Simulation summary

When GeSiC3 (R-3m) is calculated with SCAN+rVV10, the unit cell volume (hexagonal axes, Z = 6) is 307.3 Å³ and the volume per atom is 10.24 Å³.
We ran SevenNet-0 (machine-learned potential) on HfTaRe (Imma) and found that its cell volume V (Z = 4) is 224.7 Å³.